| Compound | Method | Volume of the conventional unit cell [Å³] | Number of atoms in the cell |
|---|---|---|---|
| matlockite-type BiOBr | HSE06+D3 | 129.0 | 6 |